DFT results

When As12 Ga23 P11 Si2 (#156) is calculated with HSE, the cell volume V is 1040 Å³ and the number of formula units Z is 1.
We ran rev-vdW-DF2 on Sb2 Te5 (#12) and found that its cell volume V (14 atoms) is 494.8 Å³ and its volume per atom is 35.34 Å³.
We ran PET-OMat-S (machine-learned potential) on Al4 As3 Ga2 N3 (#156) and found that its cell volume V is 199.3 Å³, its number of formula units Z is 1 and its volume per atom is 16.61 Å³.
We ran r2SCAN+D3(BJ) on Ba1 Ge1 Pd1 (#198) and found that its cell volume V (12 atoms) is 309.9 Å³ and its volume per atom is 25.82 Å³.
We ran GGA-PBE on TmCr4Zn8 (I4/mmm) and found that its cell volume V is 398.6 Å³ and its number of atoms in the cell is 26.
We ran r²SCAN on Cs1 Na2 Rb1 Se2 (#99) and found that its cell volume V is 194.7 Å³ and its number of formula units Z is 1.
We ran CHGNet 0.3.0 (machine-learned potential) on tungstia (#129) and found that its cell volume V (Z = 2) is 115.8 Å³.
We ran rev-vdW-DF2 on mercury monobromide (#139) and found that its cell volume V is 246.2 Å³ and its number of atoms in the cell is 8.